According to r²SCAN, BaMg2Ag4Al (R-3m, #166) has a mean Ba Bader volume of 31.6 Å³, a mean Mg Bader volume of 8.2 Å³, a mean Ag Bader volume of 30.6 Å³ and a mean Al Bader volume of 12.5 Å³.

According to r²SCAN, NbGe (P213) has a mean Nb Bader volume of 15.4 Å³ and a mean Ge Bader volume of 18.5 Å³.